DFT results

| Compound | Symmetry | Case | Functional | Remark | Energy relative to the C2/m order [meV/atom] |
|---|---|---|---|---|---|
| BaY<sub>2</sub>Se<sub>3</sub> | #164 | P3m1 order with 17% unlike pairs | TM | doubtful: it includes the strain energy of another functional's geometry | 20.41 |